Mo [Im-3m]
functional: PBE
cell volume V (2 atoms): 31.53 Å³
volume per atom: 15.76 Å³

Sc₆Ir₅Cu [Immm, orthorhombic]
functional: r2SCAN
cell volume V (24 atoms): 398.9 Å³

AlIn3 [I4/mmm]
functional: r2SCAN
cell volume V (8 atoms): 191.9 Å³
volume per atom: 23.99 Å³

rutile-type ZrO2 [P42/mnm]
functional: PBEsol
cell volume V: 76.40 Å³
number of formula units Z: 2
volume per atom: 12.73 Å³

ScInSe2 [R3m]
functional: PBEsol
cell volume V (hexagonal axes, 12 atoms): 291.1 Å³
volume per atom: 24.26 Å³

C₆H₂₂Br₄N₂Sn [P1̄, triclinic]
functional: HSE06+D3(BJ)
cell volume V (Z = 1): 396.8 Å³

Ag₃TeS₃Cl [R3m, rhombohedral]
functional: AM05
cell volume V (hexagonal axes, 24 atoms): 595.9 Å³

SrPt₂In [Pmma, orthorhombic]
functional: r2SCAN
cell volume V: 181.9 Å³
number of atoms in the cell: 8

Li₂CdGe [Fm3̄m, cubic]
functional: PET-OMat-S (machine-learned potential)
cell volume V (16 atoms): 265.9 Å³

NbTiC₂ [P4/mmm, tetragonal]
functional: PET-MAD-S 1.6 (machine-learned potential)
cell volume V: 43.11 Å³
number of formula units Z: 1

Zr₂O₃(CO₃) [P2₁/c, monoclinic]
functional: r2SCAN+rVV10
cell volume V (Z = 4): 421.9 Å³

Sr₄PbO₆ [R3̄c, rhombohedral]
functional: HSE06
cell volume V (hexagonal axes): 1055 Å³
number of formula units Z: 6

chalcopyrite ZnGeAs2 [I-42d]
functional: PET-OMat-S (machine-learned potential)
cell volume V: 376.8 Å³
number of formula units Z: 4

Sr₃Zr₂SnO₉ [P4/mmm, tetragonal]
functional: r2SCAN
cell volume V (Z = 1): 210.4 Å³

Ag₂Zn₃Ga₃ [R32, rhombohedral]
functional: r2SCAN
cell volume V (hexagonal axes, 24 atoms): 385.7 Å³

PbSnSTe [P2₁/m, monoclinic]
functional: PBEsol
cell volume V (8 atoms): 225.8 Å³
volume per atom: 28.22 Å³

LaNi2Al9 [I41/amd]
functional: r2SCAN
cell volume V (Z = 4): 775.2 Å³
volume per atom: 16.15 Å³

sulvanite-type Cu₃TaSe₄ [P4̄3m, cubic]
functional: PBE
cell volume V: 188.9 Å³
number of formula units Z: 1

Ni3CuO [Pm-3m]
functional: r2SCAN
cell volume V: 52.38 Å³
number of formula units Z: 1

HfTaC₂ [P4/nmm, tetragonal]
functional: MACE-MPA-0 (machine-learned potential)
cell volume V: 94.19 Å³
number of atoms in the cell: 8

Hf₂Rh [I4/mcm, tetragonal]
functional: PBEsol
cell volume V (12 atoms): 227.7 Å³

IrPS [Pmn2₁, orthorhombic]
functional: PBE
cell volume V (Z = 2): 95.16 Å³
volume per atom: 15.86 Å³

RhCu₂In [I4̄m2, tetragonal]
functional: r2SCAN
cell volume V (Z = 2): 113.8 Å³

CsMnMoCl₆ [F4̄3m, cubic]
functional: PBE
cell volume V: 1011 Å³
number of formula units Z: 4
volume per atom: 28.08 Å³

FeCoPtNi [Pmmm, orthorhombic]
functional: PW91
cell volume V: 50.07 Å³
number of formula units Z: 1

Ca₂InTaO₆ [I4/m, tetragonal]
functional: r2SCAN
cell volume V: 254.0 Å³
number of atoms in the cell: 20
volume per atom: 12.70 Å³

GaSb-I
functional: PBE+SOC
cell volume V (Z = 4): 244.8 Å³

CsRbNa₂Zn₂S₄ [C2, monoclinic]
functional: PBEsol
cell volume V: 509.1 Å³
number of formula units Z: 2
volume per atom: 25.46 Å³

W₄Pd₅Pt₃ [C2, monoclinic]
functional: SOGGA
cell volume V: 350.5 Å³
number of atoms in the cell: 24
volume per atom: 14.60 Å³

TaPtCu₄ [F4̄3m, cubic]
functional: HSE06
cell volume V: 309.9 Å³
number of atoms in the cell: 24

α-Co₂Si
functional: OFR2
cell volume V: 123.7 Å³
number of formula units Z: 4

In₃Al₃GaP₂As₅ [Cm, monoclinic]
functional: HSE06
cell volume V (Z = 2): 682.8 Å³
volume per atom: 24.39 Å³